First-principles data

| formula | symmetry | functional | remark | result |
|---|---|---|---|---|
| Ta$_2$Ba$_3$O$_8$ | #166 | r2SCAN+D3(BJ)-ATM | - | cell volume (hexagonal axes, Z = 3) 675.1 Å³ |
| AuLaLiGe$_2$ | #119 | r²SCAN | - | cell volume (10 atoms) 200.3 Å³ |
| AlInO$_3$ | #155 | SevenNet-0 (machine-learned potential) | - | cell volume (hexagonal axes) 327.4 Å³; number of formula units Z 6 |
| HgCdMg$_2$SeTe$_3$ | #6 | MACE-MPA-0 (machine-learned potential) | - | cell volume 272.2 Å³; number of formula units Z 1 |
| In$_3$PdLa | #107 | MACE-MPA-0 (machine-learned potential) | - | cell volume (10 atoms) 253.3 Å³ |
| BaIn2 | P4/nmm | RPBE | - | cell volume (6 atoms) 222.0 Å³ |
| Ir$_3$In$_5$Be$_4$S$_{16}$ | #2 | HSE06 | - | cell volume 526.1 Å³; number of atoms in the cell 28 |
| Ta$_2$Ge | #140 | PET-OMat-S (machine-learned potential) | - | cell volume (Z = 4) 203.7 Å³ |
| AcCsS$_2$ | #166 | PBEsol | - | cell volume (hexagonal axes) 405.6 Å³; number of formula units Z 3 |
| NbPbF$_6$ | #225 | r²SCAN | - | cell volume 698.9 Å³; number of formula units Z 4 |
| Al$_2$Ga$_3$In$_3$N$_8$ | #156 | PBE | - | cell volume 208.6 Å³; number of formula units Z 1 |
| TlSe-type In$_{0.5}$Ga$_{0.5}$Se | - | r2SCAN+rVV10 | - | cell volume 404.5 Å³; number of atoms in the cell 16; volume per atom 25.28 Å³ |
| Zn$_2$ZrMg | #225 | vdW-DF-cx | - | cell volume 277.0 Å³; number of atoms in the cell 16 |
| zincblende AlP | - | PET-OMat-S (machine-learned potential) | - | cell volume (8 atoms) 167.1 Å³ |
| CdMg2ZnTe4 | Pmm2 | HSE06 | - | cell volume 262.6 Å³; number of atoms in the cell 8 |
| AuCu3-type Ga$_3$Np | - | optPBE-vdW | - | cell volume (4 atoms) 78.06 Å³ |
| PbCu$_2$SiS$_4$ | P3$_1$21 | HSE06 | - | cell volume 489.8 Å³; number of formula units Z 3; volume per atom 20.41 Å³ |
| NiPtV$_2$Si$_2$ | #160 | PBEsol | - | cell volume (hexagonal axes) 263.0 Å³; number of atoms in the cell 18 |
| AlZn$_2$Au$_3$ | #65 | PET-OMAD-S (machine-learned potential) | - | cell volume 186.1 Å³; number of atoms in the cell 12 |
| Hf2PtAuAlN | P3m1 | r²SCAN | - | cell volume 96.48 Å³; number of formula units Z 1 |
| C$_{10}$H$_8$Br$_2$CdN$_2$ | #50 | r2SCAN+rVV10 | - | cell volume 566.7 Å³; number of formula units Z 2; volume per atom 12.32 Å³ |
| HAlTeO5 | C2/c | SevenNet-0+D3(BJ) (machine-learned potential) | - | cell volume 373.4 Å³; number of atoms in the cell 32 |
| NiO | #225 | PBE | not the ground state | cell volume (Z = 4) 76.18 Å³; volume per atom 9.522 Å³ |
| NaB$_{13}$C$_2$ | #74 | r²SCAN | - | cell volume (64 atoms) 498.6 Å³ |